Computed values

At the r²SCAN level, MoO6SeSr [P-1, no. 2] shows a shear modulus of 29.5 GPa, an elastic modulus (E) of 75.3 GPa, a lateral contraction ratio ν of 0.28, a mass density of 4.59 g cm⁻³, an incompressibility K of 51.7 GPa and an A_U of 1.2.
At the r²SCAN level, InMgSr [P-62m, no. 189] shows a shear modulus of 15.2 GPa, an elastic modulus (E) of 39.6 GPa, a lateral contraction ratio ν of 0.30, a mass density of 4.09 g cm⁻³, an incompressibility K of 33.4 GPa and an A_U of 4.6.
According to r²SCAN+rVV10, CaLa4P5 [Immm] has a shear modulus of 33.9 GPa, an elastic modulus (E) of 87.7 GPa, a lateral contraction ratio ν of 0.29, a mass density of 4.58 g cm⁻³, an incompressibility K of 71.0 GPa and an A_U of 0.85.
According to GGA-PBEsol, Hf18Li5MgN24 [P-3m1, no. 164] has a shear modulus of 189 GPa and an elastic modulus (E) of 456 GPa.